Q: What does r2SCAN give for La₃Pd₄In₂ [C2/m]?
A: The volume-normalised absorption cross-section of a small spherical particle in water over 400–700 nm is 22 μm²/μm³ and the volume-normalised absorption cross-section of a small spherical particle in water over 700–1350 nm is 6.3 μm²/μm³.

Q: What does r2SCAN give for ordered CdTe₀.₇₅S₀.₂₅ [R3m]?
A: The enthalpy of formation is -0.59 eV atom⁻¹.

Task: estimate the HSE06 result for CuCdAlTe₃ [Cm].
Answer: theoretical direct gap Eg^dir 1.52 eV, theoretical Eg (with SOC) 1.36 eV and theoretical minimum vertical band gap in the presence of SOC 1.36 eV

Q: What does r2SCAN give for LaRu₂Ga₂C [P4/mmm]?
A: The imaginary part of the dielectric constant at a wavelength of 633 nm is 15.

Task: estimate the r2SCAN result for Sc₄As₂Se₃ [C2/m] (+3% uniaxial strain along [010]).
Answer: volume 23.7 Å³ per atom

Q: What does r2SCAN+U give for MnSbO₄ [Pbcn]?
A: The Mn–O nearest-neighbor distance is 1.91 angstrom and the Sb–O nearest-neighbor distance is 1.96 angstrom.

Task: estimate the r2SCAN+rVV10 result for CsCeCuI₆ [C2].
Answer: occupied Cu 3d band centre relative to the VBM -1.29 eV, I 5p PDOS per atom integrated over occupied states 5.3 and occupied I 5p band centre relative to the VBM -1.88 eV

Q: What does r2SCAN give for Ca2Fe2TaN5 [Pnnm]?
A: The largest site-resolved magnetic moment is 2.90 Bohr magnetons, the saturation magnetisation μ_0M_s is 0.00 T and the energy advantage of parallel spin alignment over the best alternative arrangement is -616 meV per magnetic atom.

Q: What does the study of adsorption in HSE06 (starting from r2SCAN+rVV10's structures) give for the (0001) surface of Sn2Sb2Te5 [P-3m1]?
A: The HSE06-calculated oxygen adsorption energy ΔE_O is 1.96 eV, the HSE06-calculated sulfur adsorption energy ΔE_S is 0.90 eV and the HSE06 adsorption energy difference ΔE_O* − ΔE_S* is 1.07 eV.

Q: What does r2SCAN give for BaTi(PO₄)₂ [C2/c]?
A: The modulus of elasticity in shear is 43 GPa and the Young modulus is 106 GPa.

Task: estimate the r2SCAN+rVV10 result for NbIr (100) [P4/mmm] with a TaTe₄ (110) [P4/mcc] overlayer.
Answer: ideal work of separation 2.26 J/m², minimum interfacial distance 2.65 angstrom and Φ(TaTe₄) − Φ(NbIr) 0.04 eV

Task: estimate the r2SCAN + spin-orbit coupling result for K₂NaCaCl₅ [Cmc2₁].
Answer: energy separation of the spin-split valence bands 24 meV, valence-band spin-splitting constant 0.22 eV Å and conduction-band spin splitting Δc 0.00 meV

Q: What does r2SCAN+rVV10 with HSE06 band edges give for monoclinic tungsten trioxide-structured WO₃ (001) covered by Fe (110)?
A: The electron injection barrier is 0.07 eV.

Task: estimate the r2SCAN result for Ba₂GaO₃F [P4/nmm].
Answer: B0 95 GPa

Task: estimate the r2SCAN+U+rVV10 result for Tl₃Mn₂Cl₂F₅ [I4/mmm].
Answer: Vzz(Mn) -0.35 ×10²¹ V/m², electric field gradient asymmetry η at the manganese nucleus 0.00, Mn quadrupolar coupling magnitude 2.78 MHz, highest pure quadrupole resonance frequency of manganese 0.833 MHz, Vzz(Cl) 3.72 ×10²¹ V/m² and electric field gradient asymmetry η at the chlorine nucleus 0.00

Task: estimate the r2SCAN result for the SrCa₂O₃(213̄2) surface [P3̄m1] (outermost layer SrCa₂O₃, subsurface SrCa₂O₃).
Answer: surface energy 1.10 J/m²

Q: What does r2SCAN give for Sr₂YbOsO₆ [P2₁/c]?
A: The theoretical electronic band gap is 0.23 eV.

Q: What does r2SCAN+U and HSE06 give for SrMn(AsO₄)₂ [C2/m]?
A: The high-frequency dielectric constant is 3.70, the refr. index is 1.92, the double refraction is 0.124, the normal-incidence reflectance below the band gap is 0.100, the optical polarizability is 17.8 Å³ per formula unit and the highest LO frequency of the IR-active modes is 937 1/cm.

Task: estimate the r2SCAN+rVV10 result for GaS on SnS.
Answer: areal binding energy 14.90 meV/Å^2, d_int 3.476 angstrom and potential step due to the interface dipole -0.053 eV

Q: What does r2SCAN give for Rb₂PbSi₃O₉ [P6₃/m]?
A: The Vzz(Rb) is 7.20 ×10²¹ V/m², the electric field gradient asymmetry η at the rubidium nucleus is 0.00, the Rb quadrupolar coupling magnitude is 23.2 MHz, the highest pure quadrupole resonance frequency of rubidium is 11.6 MHz, the Vzz(Pb) is -2.67 ×10²¹ V/m² and the electric field gradient asymmetry η at the lead nucleus is 0.00.

Q: What does r2SCAN give for Ru₂PdGa₄ [I4/mmm]?
A: The CIE 1976 lightness is 71, the CIELAB a* is 4, the b* is 4 and the CIE 1976 a,b chroma is 6.

Task: estimate the r2SCAN result for LaGa₆ [P4/nbm].
Answer: mass per unit volume 6.50 g/cm³, E_compound − E_competing phases 15 meV/atom, atomization energy per atom 3.40 eV atom⁻¹ and DOS at the Fermi level 0.17 per eV per atom

Q: What does PBEsol give for K₃Na₂AgTe₃ [Amm2]?
A: The average electron effective mass is 0.15 m0.

Task: estimate the r2SCAN result for Mg₃BN₃ [P4/mmm].
Answer: highest LO frequency of the IR-active modes 1835 1/cm